First-principles data

* LaZn2 in P63/mmc: r2SCAN meta-GGA elastic shear modulus 31 GPa, Young's modulus E 79 GPa
* NiCu4 in I4/m, (001) biaxial strain, ε = +1.2%: HSE03 calculated energy gap 0.00 eV [expt.: unstrained Cu0.8Ni0.2 (alloy): band gap 0 eV (metallic, no gap)]
* ordered Ba0.5Sr0.5O in P-6m2, under uniaxial strain of +2% in the [11-20] direction: HSE06@PBE calculated minimum direct band gap 4.458 eV
* MoSSe on WS2: r2SCAN+rVV10 binding energy between the layers 17.8 meV/Å², interlayer spacing 3.52 Å, interface dipole Δ -0.0294 eV